Computed values

LAK predicts that orthorhombic Mg$_2$Cd (Cmcm) (remark: doubtful: it includes the strain energy of another functional's geometry) has a mixing enthalpy (reference states: Cd and Mg, both in space group P63/mmc) of -47.44 meV per atom.